First-principles data

tetragonal Nb5S4 (niobium sulfide) [I4/m, No. 87]
functional: DFT-r2SCAN
minimum eigenvalue of the electron-phonon resistivity tensor ρ_e-ph at room temperature: 76.47 μΩ cm

orthorhombic In-Ga-Sn compound InGa7Sn2 [Cmmm, No. 65]
functional: DFT-r2SCAN
resistivity–mean free path product along the worst axis: 12.9 ×10⁻¹⁶ Ω m²

monoclinic CmSbBr6 [C2, No. 5]
functional: DFT-HSE06
theoretical electronic band gap: 3.7 eV

monoclinic NaS2Sb [C2/m, No. 12]
functional: DFT-r2SCAN
energy above the convex hull: 27 meV atom⁻¹
cohesive energy per atom: 3.16 eV per atom
density ρ: 3.68 g/cc
SOC-corrected formation energy: -0.775 eV per atom
expt.: NaS2Sb (β, NaCl type, high-temperature modification, Fm-3m): density 3.54 g/cm³ (directly measured, not X-ray density)

Fe2V(PO4)3 [C2/c]
functional: r²SCAN+U
maximum sphere-projected spin moment: 3.97 μB
average spin splitting in the highest 1 eV of occupied states: 0.014 eV
average spin splitting in the lowest 1 eV of unoccupied states: 0.007 eV
energy change from the most favourable altermagnetic order to the most favourable competing order: 0.4 meV per magnetic atom

monoclinic B2CFe2Y2 [C2/m, No. 12]
functional: DFT-r2SCAN
EFG tensor eigenvalue V_zz for Y: -3.12 ×10²¹ V/m²
η_Q(Y): 0.42
EFG tensor eigenvalue V_zz for Fe: 1.95 ×10²¹ V/m²
η_Q(Fe): 0.74
EFG tensor eigenvalue V_zz for B: 1.11 ×10²¹ V/m²
η_Q(B): 0.96

cubic Cu(100) on a rhombohedral NdAlO3(11-20) substrate
functional: r²SCAN+rVV10
remark: this method failed a lab check: work of separation
work of separation (WoS): 1.21 J/m2

rhombohedral CuCrO2 (copper chromium oxide) [R-3m, No. 166]
functional: DFT-r2SCAN
remark: in its own antiferromagnetic order
magnetic moment per atom: 0.0 Bohr magnetons per atom

SbP2O7 [P21/c]
functional: DFT-r2SCAN
E_g (r2SCAN, no SOC): 3.31 eV

K2LiVO4 [C2/m], electrons
functional: r²SCAN+SOC
remark: The electrons are so heavy that they may hop rather than move in bands, which the calculation assumes
Seebeck coefficient S at room temperature and doping concentration 1e+18 cm⁻³: -767 μV/K
Seebeck coefficient S at room temperature and doping concentration 1e+19 cm⁻³: -568 μV/K
Seebeck coefficient S at room temperature and doping concentration 1e+20 cm⁻³: -370 μV/K
Seebeck coefficient S at room temperature and doping concentration 1e+21 cm⁻³: -175 μV/K

β-NOTa [P21/c, No. 14]
functional: DFT-r2SCAN
pressure coefficient of the highest-frequency mode: 3.7 cm-1/GPa
Grueneisen coefficient of the highest-lying vibrational mode: 1.28
minimum mode Grüneisen parameter for frequencies at or above 50 cm-1: -1.52
incompressibility: 291 GPa

LuBi2O4I [P4/mmm]
functional: DFT-r2SCAN
wavenumber of the most intense infrared band: 253 cm^-1
integrated molar absorption coefficient of the strongest IR band: 4524 km/mol
total infrared intensity: 7370 km/mol
highest infrared-active longitudinal optical mode frequency: 529 cm^-1

half-Heusler AuDyPb
functional: DFT-r2SCAN
Au–Pb nearest-neighbor distance: 2.93 Å
Dy–Au nearest-neighbor distance: 2.93 Å

cubic AlP(110) on top of cubic K2Pt(110)
functional: r²SCAN+rVV10 with HSE06 band edges
VBO (film − the substrate): 0.00978 eV
CBO (film − the substrate): 0.450 eV

hexagonal Rb-Na-Hg compound RbNa6Hg4 [P-6m2, No. 187]
functional: DFT-r2SCAN
reflectance at 450 nm: 69 %
reflectance at 550 nm: 75 %
reflectance at 633 nm: 75 %
reflectance at 650 nm: 75 %

CaH2At2 [C2/m]
functional: r²SCAN+rVV10 shifted to the HSE06 gap
threshold energy for direct absorption of 1 per micrometer: 4.59 eV
theoretical onset–gap separation (E_onset − E_gap): 0.22 eV
threshold energy for direct absorption of 10 per micrometer: 4.84 eV
α_dir(589 nm): 0.00 per μm
ideal solar conversion efficiency of a 0.5 micron thick PV cell without phonon-assisted absorption: 0.0 %

MgCu4Al [F-43m]
functional: DFT-r2SCAN
unscreened Drude plasma frequency ħω_p: 7.25 eV
ħω of the lowest plasmon: 13.18 eV
−ε′/ε″ (633 nm): 0.48
solar absorptivity of the opaque material: 29 %
luminous transmittance of a 10 nm thick film: 23 %
mean imaginary part of the interband dielectric function from 800 to 2500 nm: 20

tetragonal Ti-Ga-Al compound TiGaAl [I41/amd, No. 141]
functional: DFT-r2SCAN
absorption cross section per particle volume (C_abs/V) for a small sphere immersed in water, 400 to 700 nm: 13 μm²/μm³
absorption cross section per particle volume (C_abs/V) for a small sphere immersed in water, 700 to 1350 nm: 4.8 μm²/μm³

V5Cr4Fe [P4/mmm]
functional: DFT-r2SCAN
mean combined spin moment of each Fe atom and the polarization it induces: 1.99 μB

CaCu2Al9 [I41/amd]
functional: DFT-r2SCAN
elastic shear modulus: 30.5 GPa
tensile modulus: 81.8 GPa
Poisson ratio: 0.34
density ρ: 3.40 g/cc
bulk modulus −V(∂P/∂V): 84.3 GPa
Ranganathan–Ostoja-Starzewski anisotropy index: 0.18

triclinic B2Mg2O5, Ge incorporated on the B sublattice, most favourable growth environment for this defect, position 2i, (x, y, z) = (0.16, 0.12, 0.83)
functional: r²SCAN with HSE06 band edges
remark: further charges may be stable
formation energy at the VBM for charge state 0: 2.81 eV
formation energy at the VBM for charge state -1: 6.60 eV

CaFe2O4-type BaLa2O4, Mg incorporated on the La sublattice, Wyckoff position 4c at (0.07, 0.25, 0.89), growth conditions giving the defect its lowest formation energy
functional: r²SCAN with HSE06 band edges
remark: further charges may be stable
defect formation energy at mid-gap: 1.04 eV

tetragonal BiCa2OSbSr2 [I4mm, No. 107]
functional: r²SCAN+rVV10
C11: 98.7 GPa
C12: 31.4 GPa
C13: 23.3 GPa
C33: 88.1 GPa
C44: 28.2 GPa
C66: 51.9 GPa

orthorhombic Ag2SeO4(011) on an orthorhombic LaYO3(100) substrate
functional: r²SCAN+rVV10
work of separation (WoS): 1.24 J/m2
minimum atom–atom distance between film and substrate: 2.12 Å
interface dipole potential: 0.22 eV

orthorhombic Zr6SnSi2 (zirconium tin silicide) [Immm, No. 71]
functional: DFT-r2SCAN
density ρ: 6.44 g/cc
energy relative to competing phases: 108 meV atom⁻¹
cohesive energy per atom: 5.84 eV per atom
electronic density of states at the Fermi level N(E_F): 0.72 per eV per atom

monoclinic SSeSi [P21/c, No. 14], calculated at 300 K
functional: r²SCAN+rVV10
phonon frequency below which 50% of the heat is carried for a grain size of 100 nm: 52 cm^-1
phonon frequency below which 90% of the heat is carried for a grain size of 100 nm: 203 cm^-1

Pd2TaGa [P4/mmm]
functional: DFT-r2SCAN
Pd 4d projected DOS at the Fermi level (states/eV per Pd atom): 0.31
Ta 5d projected DOS at the Fermi level (states/eV per Ta atom): 1.00
Ga 4s projected DOS at the Fermi level (states/eV per Ga atom): 0.073
Ga 4p projected DOS at the Fermi level (states/eV per Ga atom): 0.33

monoclinic CuSn2As3 (copper tin arsenide) [Cc, No. 9]
functional: DFT-r2SCAN
B_0: 63 GPa

rhombohedral B2CaHfO6 [R-3, No. 148], electron transport
functional: HSE06+SOC
peak relaxation-time-normalized power factor at room temperature: 15 ×10¹⁰ W/(m K² s)
peak relaxation-time-normalized power factor at 600 K: 30 ×10¹⁰ W/(m K² s)
peak relaxation-time-normalized power factor at 900 K: 34 ×10¹⁰ W/(m K² s)

orthorhombic LiMgVO4 (lithium magnesium vanadium oxide) [Cmcm, No. 63]
functional: DFT-r2SCAN
B_0: 104 GPa

orthorhombic Ag2AsS4Sb [Imma, No. 74]
functional: DFT-r2SCAN
imaginary part of the interband dielectric function at 0.5 eV: 0.02
imaginary part of the interband dielectric function at 0.75 eV: 0.04
imaginary part of the interband dielectric function at 1 eV: 0.59
imaginary part of the interband dielectric function at 1.25 eV: 11
imaginary part of the interband dielectric function at 1.5 eV: 12
imaginary part of the interband dielectric function at 2 eV: 27

trigonal Cd2Hg2SeTe3 [P3m1, No. 156]
functional: DFT-r2SCAN
density ρ: 6.652 g/cc
nearest-neighbor distance averaged over all atoms: 2.776 Å
lattice constant a: 4.578 Å
cell parameter along the c axis: 14.96 Å
average distance from the Hg site to its 4 nearest neighbors: 2.806 Å